Calculated properties

| Compound | Symmetry | Functional | Result |
|---|---|---|---|
| rhombohedral Rb2K2ZnBi2 | R-3m, no. 166 | N12 | unit-cell volume (hexagonal axes) 1006 Å³; number of formula units Z 3 |
| rhombohedral BaSnO3 | R-3m, no. 166 | DFT (r2SCAN) | unit-cell volume (hexagonal axes) 694.2 Å³; number of atoms in the cell 45 |